Crystal & Space group & System & Functional & Average Mössbauer isomer shift (IS) referenced to a source in a matrix of SmPd3 [mm/s] \\
\hline
orthorhombic LiGd4AuO8 & Cmmm & 155Gd Mössbauer effect & DFT-r2SCAN & 0.54 \\
α-gadolinium pyrosilicate & - & 155Gd Mössbauer effect & DFT-r2SCAN & 0.57 \\